Simulation summary

Ca$_4$PtO$_6$ in No. 167 (element: Ca) was studied in r²SCAN, harmonic, where its one-dimensional root-mean-square displacement of calcium at 298 K from r2SCAN equals 0.081 angstrom.